First-principles data

| Formula | Symmetry | Case | Method | Remark | Result |
|---|---|---|---|---|---|
| Ca3 Ni2 Pd1 Pt6 | R-3m | - | r2SCAN | - | convex hull distance ΔE_hull 30 meV atom⁻¹; cohesive energy per atom 5.22 eV per atom; total DOS at the Fermi energy 0.45 per eV per atom; band value of the electronic specific heat coefficient 12.8 mJ/(mol K²); crystallographic density Dx 11.93 g/cc; energy of formation including the spin-orbit interaction -0.724 eV per atom |
| Ag3 Ga1 In4 La2 | P-4m2 | - | r2SCAN | - | convex hull distance ΔE_hull 27 meV atom⁻¹; cohesive energy per atom 3.33 eV per atom; total DOS at the Fermi energy 0.41 per eV per atom; band value of the electronic specific heat coefficient 9.7 mJ/(mol K²); crystallographic density Dx 7.73 g/cc |
| La2NiPdSb2 | P-6m2 | - | r2SCAN | - | convex hull distance ΔE_hull 46 meV atom⁻¹; cohesive energy per atom 4.72 eV per atom; total DOS at the Fermi energy 0.26 per eV per atom; band value of the electronic specific heat coefficient 3.66 mJ/(mol K²); crystallographic density Dx 7.67 g/cc; energy of formation including the spin-orbit interaction -1.099 eV per atom |
| CoRh4 | I4/m | on the lattice of IrRh4 | PBEsol+DMFT | - | linear specific heat coefficient γ 39.100 mJ/(mol K²) |
| Ni5GaAs2 | Immm | - | r2SCAN | - | convex hull distance ΔE_hull 42 meV atom⁻¹; cohesive energy per atom 4.25 eV per atom; total DOS at the Fermi energy 0.68 per eV per atom; band value of the electronic specific heat coefficient 12.80 mJ/(mol K²); crystallographic density Dx 8.45 g/cc |
| CaMg9Pt2 | I41/amd | - | r2SCAN | - | convex hull distance ΔE_hull 61 meV atom⁻¹; cohesive energy per atom 2.79 eV per atom; total DOS at the Fermi energy 0.56 per eV per atom; band value of the electronic specific heat coefficient 15.8 mJ/(mol K²); crystallographic density Dx 4.20 g/cc; energy of formation including the spin-orbit interaction -0.374 eV per atom |
| Ga2 Se4 Te1 | I4/m | - | r2SCAN+rVV10 | - | constant-volume heat capacity (Cv, 50 K) 65.1 J/(mol K); constant-volume heat capacity (Cv, 100 K) 120.4 J/(mol K); constant-volume heat capacity (Cv, 200 K) 156.8 J/(mol K); constant-volume heat capacity (Cv, 298 K) 165.9 J/(mol K); constant-volume heat capacity (Cv, 600 K) 172.2 J/(mol K); constant-volume heat capacity (Cv, 1000 K) 173.6 J/(mol K) |
| Ca1 Ga2 Pd4 Y2 | C2/m | - | r2SCAN | - | convex hull distance ΔE_hull 57 meV atom⁻¹; cohesive energy per atom 4.44 eV per atom; total DOS at the Fermi energy 0.51 per eV per atom; band value of the electronic specific heat coefficient 10.80 mJ/(mol K²); crystallographic density Dx 7.02 g/cc |
| Hg1 Pd1 | P63/mmc | - | PBEsol, quasi-harmonic to first order, at constant pressure, with the electrons' part, if any | - | PBEsol specific heat at constant pressure at 300 K 51.2 J/(mol K) |
| Bi2 Cu1 Mn1 S5 | Cmc21 | - | r2SCAN | - | convex hull distance ΔE_hull 60 meV atom⁻¹; cohesive energy per atom 3.43 eV per atom; total DOS at the Fermi energy 0.25 per eV per atom; band value of the electronic specific heat coefficient 5.31 mJ/(mol K²); crystallographic density Dx 5.83 g/cc; energy of formation including the spin-orbit interaction -0.431 eV per atom |
| NiAl3 | Pnma | - | r2SCAN | - | Cp(300 K) 90.4 J/(mol K); specific heat c at T = 300 K 0.648 kJ/(kg K); molar electronic heat capacity Ce 0.8 J/(mol K) |
| Cu1 Rh1 Sr1 | C2/m | - | r2SCAN | - | convex hull distance ΔE_hull 59 meV atom⁻¹; cohesive energy per atom 3.86 eV per atom; total DOS at the Fermi energy 0.56 per eV per atom; band value of the electronic specific heat coefficient 3.93 mJ/(mol K²); crystallographic density Dx 6.58 g/cc |
| Sr2VS4 | Pnn2 | - | r2SCAN+rVV10 | - | S_vib at 50 K 30.1 J/(mol K); S_vib at 100 K 84.0 J/(mol K); S_vib at 200 K 170.8 J/(mol K); S_vib at 298 K 231.7 J/(mol K); S_vib at 600 K 347.2 J/(mol K); S_vib at 1000 K 435.4 J/(mol K) |
| Ag1 Au1 Pt1 | C2/m | - | r2SCAN | - | convex hull distance ΔE_hull 52 meV atom⁻¹; cohesive energy per atom 4.00 eV per atom; total DOS at the Fermi energy 0.37 per eV per atom; band value of the electronic specific heat coefficient 2.61 mJ/(mol K²); crystallographic density Dx 16.7 g/cc; energy of formation including the spin-orbit interaction -0.004 eV per atom |
| Sc4IrTe | Pnma | - | r2SCAN | - | convex hull distance ΔE_hull 2 meV atom⁻¹; cohesive energy per atom 5.17 eV per atom; total DOS at the Fermi energy 0.72 per eV per atom; band value of the electronic specific heat coefficient 10.26 mJ/(mol K²); crystallographic density Dx 6.36 g/cc; energy of formation including the spin-orbit interaction -0.912 eV per atom |
| In3 Ir2 Sr1 | Cmcm | - | r2SCAN | - | convex hull distance ΔE_hull 27 meV atom⁻¹; cohesive energy per atom 4.27 eV per atom; total DOS at the Fermi energy 0.45 per eV per atom; band value of the electronic specific heat coefficient 6.36 mJ/(mol K²); crystallographic density Dx 10.17 g/cc; energy of formation including the spin-orbit interaction -0.383 eV per atom |
| marokite (CaMn2O4) | - | - | r2SCAN+U | - | constant-volume heat capacity (Cv, 50 K) 13.3 J/(mol K); constant-volume heat capacity (Cv, 100 K) 49.0 J/(mol K); constant-volume heat capacity (Cv, 200 K) 105.7 J/(mol K); constant-volume heat capacity (Cv, 298 K) 134.4 J/(mol K); constant-volume heat capacity (Cv, 600 K) 162.4 J/(mol K); constant-volume heat capacity (Cv, 1000 K) 170.1 J/(mol K) |
| Pd1 V8 | I4/mmm | under 1.5 GPa pressure | PBEsol+DMFT | - | linear specific heat coefficient γ 27.288 mJ/(mol K²) |
| HfTiAg3 | P4mm | - | PBEsol+DMFT | - | linear specific heat coefficient γ 12.025 mJ/(mol K²) |
| La4SbAs3 | Pm-3m | - | PBEsol | - | orientation-averaged linear thermal expansion coefficient αL(300 K) 10.31 ppm/K; Grüneisen coefficient at a temperature of 300 K 1.537; Cp at 300 K 196.56 J/(mol K); 298.15 K entropy 322.08 J/(mol K) |
| Au1 Co1 | P4/nmm | - | PBEsol+DMFT | - | linear specific heat coefficient γ 54.10 mJ/(mol K²) |
| Co1 Cu3 Sn4 | P4/mmm | - | PBEsol+DMFT | - | linear specific heat coefficient γ 12.960 mJ/(mol K²) |
| NiAs-type VS | - | under 2.5 GPa pressure | PBEsol+DMFT | - | linear specific heat coefficient γ 6.222 mJ/(mol K²) |
| (0001)-oriented Ir4 Ni1 surface | R-3m | 10.7 Å slab | PBEsol+DMFT | - | linear specific heat coefficient γ 18.140 mJ/(mol K²) |
| Ag1 Nd1 Sn1 | P63mc | - | r2SCAN | 4f levels left out | convex hull distance ΔE_hull 0.0 meV atom⁻¹; total DOS at the Fermi energy 0.13 per eV per atom; band value of the electronic specific heat coefficient 0.90 mJ/(mol K²); crystallographic density Dx 8.09 g/cc; energy of formation including the spin-orbit interaction -0.694 eV per atom |
| Cr1 Ni12 Si3 | P4/mmm | - | r2SCAN | - | convex hull distance ΔE_hull 16 meV atom⁻¹; cohesive energy per atom 4.90 eV per atom; total DOS at the Fermi energy 0.57 per eV per atom; band value of the electronic specific heat coefficient 21.6 mJ/(mol K²); crystallographic density Dx 8.29 g/cc |
| FeRu2Ir3 | P21/m | - | r2SCAN | - | convex hull distance ΔE_hull 77 meV atom⁻¹; cohesive energy per atom 6.46 eV per atom; total DOS at the Fermi energy 0.94 per eV per atom; band value of the electronic specific heat coefficient 13.32 mJ/(mol K²); crystallographic density Dx 16.91 g/cc; energy of formation including the spin-orbit interaction -0.031 eV per atom |
| Cu1 Mg2 Ni1 | Fm-3m | - | r2SCAN | - | lowest optical-branch frequency at the BZ center (negative for an imaginary mode) 122.0 1/cm; orientation-averaged linear thermal expansion coefficient αL(300 K) 17.54 ppm/K; Grüneisen coefficient at a temperature of 300 K 1.724; Cp at 300 K 95.48 J/(mol K); 298.15 K entropy 124.44 J/(mol K) |
| Cr2 Ru1 V3 | P4/mmm | - | r2SCAN | - | convex hull distance ΔE_hull 41 meV atom⁻¹; cohesive energy per atom 4.73 eV per atom; total DOS at the Fermi energy 0.44 per eV per atom; band value of the electronic specific heat coefficient 6.24 mJ/(mol K²); crystallographic density Dx 7.71 g/cc |
| Ca3 Ge8 Ir3 | C2/m | - | r2SCAN | - | convex hull distance ΔE_hull 115 meV atom⁻¹; cohesive energy per atom 4.65 eV per atom; total DOS at the Fermi energy 0.28 per eV per atom; band value of the electronic specific heat coefficient 9.2 mJ/(mol K²); crystallographic density Dx 8.26 g/cc; energy of formation including the spin-orbit interaction -0.453 eV per atom |
| Cu3 O2 | R-3m | - | r2SCAN | - | convex hull distance ΔE_hull 129 meV atom⁻¹; cohesive energy per atom 3.96 eV per atom; total DOS at the Fermi energy 0.19 per eV per atom; band value of the electronic specific heat coefficient 2.25 mJ/(mol K²); crystallographic density Dx 5.89 g/cc |
| N2 S1 Sc6 | C2/m | - | r2SCAN | - | convex hull distance ΔE_hull 101 meV atom⁻¹; cohesive energy per atom 5.43 eV per atom; total DOS at the Fermi energy 0.68 per eV per atom; band value of the electronic specific heat coefficient 14.31 mJ/(mol K²); crystallographic density Dx 3.45 g/cc |